{"compound": "Ca₂N contact on 3C-SiC(001)", "method": "r2SCAN with HSE06 band edges", "remark": "this method failed its lab check", "electron barrier [eV]": 0.56, "hole barrier [eV]": 1.66}
{"compound": "ZnWO₄(010)/W(110) interface", "method": "r2SCAN+rVV10 with HSE06 band edges", "electron barrier [eV]": 0.33}
{"compound": "monolayer HfS2 on Sb(01-12)", "method": "r2SCAN+rVV10 with HSE06 band edges", "remark": "this method failed a lab check: a barrier's change between two contacts, against spectra", "electron barrier [eV]": 0.239, "hole barrier [eV]": 1.814}
{"compound": "film of fcc Rh(111) on β-Mg₂Si(111)", "method": "r2SCAN+rVV10 with HSE06 band edges", "remark": "this method failed a lab check: a barrier's change between two metals on one substrate", "electron barrier [eV]": 0.08, "hole barrier [eV]": 0.45}